Computed values

Within r2SCAN+rVV10, trigonal Si₃N₄(101̄0) with a FeP₂(001) overlayer is found to have a separation work of 2.08 J/m^2, a smallest cross-interface atomic separation of 1.74 Å and an interface dipole potential of 0.71 eV.

Within r2SCAN+rVV10, ScAlO₃(110) with a Na₃As(101̄0) overlayer is found to have a separation work of 1.08 J/m^2, a smallest cross-interface atomic separation of 2.20 Å and an interface dipole potential of -0.512 eV.